When intermetallic Mg2Ni3Cd3 (P4/mmm, #123) is calculated with PBEsol, the magnetic moment per atom is 0.00 Bohr magnetons per atom.